Calculated properties

At the PET-OMat-S (machine-learned potential) level, Ta2MnRu [P4/mmm] shows a lowest optical phonon frequency at Γ (imaginary shown as negative) of 98.19 1/cm.
At the DFT-PBEsol level, Sr3SeO6 [R-3, no. 148] shows a lowest optical phonon frequency at Γ (imaginary shown as negative) of 89.76 1/cm, a mean electronic dielectric constant ε_∞ of 3.901, an isotropically averaged refractive index n(λ → ∞) of 1.975 and a signed birefringence (n_ε − n_ω) of -0.016.
According to DFT-PBEsol, HfVP [P-62m] has a lowest optical phonon frequency at Γ (imaginary shown as negative) of 108.8 1/cm.
At the PET-OMAD-S (machine-learned potential) level, Pb4S2SeTe [Cm, no. 8] shows a lowest optical phonon frequency at Γ (imaginary shown as negative) of 28.59 1/cm.
At the DFT-PBEsol level, Ni6In2N [Fm-3m, no. 225] shows a lowest optical phonon frequency at Γ (imaginary shown as negative) of 96.06 1/cm, a total EPC strength λ of 0.156 and a mean free path of electrons at room temperature of 10.75 nm.
At the DFT-r2SCAN level, B2NP [P-4m2, no. 115] shows a lowest optical phonon frequency at Γ (imaginary shown as negative) of 427.9 1/cm.
According to MACE-MPA-0 (machine-learned potential), 211 MAX phase V2AlC has a lowest optical phonon frequency at Γ (imaginary shown as negative) of 102.5 1/cm.
According to EAM (force field), Ag4Al [Immm] has a lowest optical phonon frequency at Γ (imaginary shown as negative) of 52.50 1/cm.
At the DFT-r2SCAN level, SrSe2 [C2/c, no. 15] shows a lowest optical phonon frequency at Γ (imaginary shown as negative) of 56.75 1/cm, a directionally averaged lattice thermal conductivity κ_L at room temperature of 1.713 W/(m K) and an average κ_L at room temperature (isotopically pure) of 1.726 W/(m K).
According to DFT-PBEsol, Mg2BeSe3 [Cc] has a lowest optical phonon frequency at Γ (imaginary shown as negative) of 61.51 1/cm.
At the PET-MAD-S 1.6 (machine-learned potential) level, Ti3Te [Pm-3n, no. 223] shows a lowest optical phonon frequency at Γ (imaginary shown as negative) of 100.0 1/cm.
According to DFT-PBEsol, Pd4Mn5 [Immm, no. 71] (remark: not the ground state) has a lowest optical phonon frequency at Γ (imaginary shown as negative) of 62.75 1/cm.
According to DFT-PBEsol, Cs2ZnTiTe4 [I-42m, no. 121] has a lowest optical phonon frequency at Γ (imaginary shown as negative) of 36.66 1/cm, a mean electronic dielectric constant ε_∞ of 7.159 and an isotropically averaged refractive index n(λ → ∞) of 2.676.
According to vdW-DF-cx, SnCl4 [I-42m, no. 121] has a lowest optical phonon frequency at Γ (imaginary shown as negative) of 60.17 1/cm.
According to PBEsol+D3(BJ), alpha-N [Pa-3, no. 205] (pressurized to 1.5 GPa) (remark: doubtful: the result may have an error that comes from the set-up or the analysis) has a lowest optical phonon frequency at Γ (imaginary shown as negative) of -28.35 1/cm.
According to PET-OMat-S (machine-learned potential), Sr2FeO2F2 [I4/mmm, no. 139] (under uniaxial strain of -2.4% in the [110] direction) has a lowest optical phonon frequency at Γ (imaginary shown as negative) of 109.8 1/cm.
According to DFT-HSE06, MgMoBr6 [R-3, no. 148] has a lowest optical phonon frequency at Γ (imaginary shown as negative) of 58.28 1/cm.
According to rVV10, ZrTe2S [P21/m, no. 11] has a lowest optical phonon frequency at Γ (imaginary shown as negative) of 48.02 1/cm.
At the DFT-PBEsol level, Hf3ZrO8 [C2/m, no. 12] shows a lowest optical phonon frequency at Γ (imaginary shown as negative) of 78.90 1/cm.
According to PET-OMAD-S (machine-learned potential), CdAl4N4Te [R3m, no. 160] has a lowest optical phonon frequency at Γ (imaginary shown as negative) of 32.78 1/cm.
According to DFT-r2SCAN, Mg2SiO4 [P-3m1, no. 164] (+3% (0001) biaxial strain, out-of-plane dimension fixed) has a lowest optical phonon frequency at Γ (imaginary shown as negative) of 152.3 1/cm, a mean electronic dielectric constant ε_∞ of 2.694, an isotropically averaged refractive index n(λ → ∞) of 1.641 and a signed birefringence (n_ε − n_ω) of 0.016. Experimentally, unstrained Mg2SiO4 (forsterite, Pnma) has a size of the birefringence of 0.035 (at 589 nm). Experimentally, unstrained Mg2SiO4 (olivine) has a refractive index of 1.651 (at 589 nm, mean index).
According to DFT-PBEsol, In2Al3As3P2 [R3m, no. 160] (+1% (0001) biaxial strain, out-of-plane dimension fixed) has a lowest optical phonon frequency at Γ (imaginary shown as negative) of 41.21 1/cm.
At the DFT-HSE06 level, Cd4HgS4Te [Imm2, no. 44] (+2% (001) biaxial strain, out-of-plane dimension fixed) shows a lowest optical phonon frequency at Γ (imaginary shown as negative) of 31.28 1/cm.
According to DFT-PBEsol, LiInTe2 [P-3m1, no. 164] (under uniaxial strain of -1.5% in the [11-20] direction) has a lowest optical phonon frequency at Γ (imaginary shown as negative) of 85.97 1/cm.
According to r2SCAN+rVV10, Mo3SSe5 [P3m1, no. 156] has a lowest optical phonon frequency at Γ (imaginary shown as negative) of 18.00 1/cm.
At the DFT-r2SCAN level, CdHg3SSeTe2 [Cm] shows a lowest optical phonon frequency at Γ (imaginary shown as negative) of 15.67 1/cm.
According to PET-OMAD-S (machine-learned potential), Ga3Al2N4P [R3m, no. 160] (+1% (10-10) biaxial strain, out-of-plane dimension fixed) has a lowest optical phonon frequency at Γ (imaginary shown as negative) of 72.17 1/cm.
According to PET-MAD-S 1.6 (machine-learned potential), In2Ga3Sb5 [I-4m2, no. 119] has a lowest optical phonon frequency at Γ (imaginary shown as negative) of 38.47 1/cm.
According to PET-OMAD-S (machine-learned potential), Mg2GeO4 [Fd-3m, no. 227] (under uniaxial strain of -1.5% in the [001] direction) has a lowest optical phonon frequency at Γ (imaginary shown as negative) of 190.2 1/cm.
At the PET-OMAD-S (machine-learned potential) level, SiGe7 [I-42m, no. 121] shows a lowest optical phonon frequency at Γ (imaginary shown as negative) of 78.12 1/cm.
According to DFT-PBEsol, Hg5S3Te2 [R3m, no. 160] has a lowest optical phonon frequency at Γ (imaginary shown as negative) of 15.57 1/cm.
At the DFT-PBEsol level, TiRu3RhAl3 [Amm2, no. 38] shows a lowest optical phonon frequency at Γ (imaginary shown as negative) of 144.2 1/cm, a total EPC strength λ of 0.206 and a mean free path of electrons at room temperature of 13.56 nm.